{"compound": "Nb₃Mg/a-HfO₂ interface", "method": "DFT (r2SCAN)", "remark": "a learned potential made the glass; this method failed a lab check: effective work function on HfO₂", "effective workfunction Φ_eff [eV]": 3.391}
{"compound": "largely disordered Ca₃Pd/a-HfO₂ interface, interfacial oxygen 2 nm⁻²", "method": "DFT (r2SCAN)", "remark": "a learned potential made the glass; this method failed its lab check", "effective workfunction Φ_eff [eV]": 3.259}
{"compound": "Mo₃Nb/a-ZrO₂ interface", "method": "DFT (r2SCAN)", "remark": "a learned potential made the glass; this method failed a lab check: effective work function on HfO₂", "effective workfunction Φ_eff [eV]": 3.96}
{"compound": "OsRu on amorphous ZrO2", "method": "DFT (r2SCAN)", "remark": "a learned potential made the glass; this method failed a lab check: effective work function on HfO₂", "effective workfunction Φ_eff [eV]": 4.513}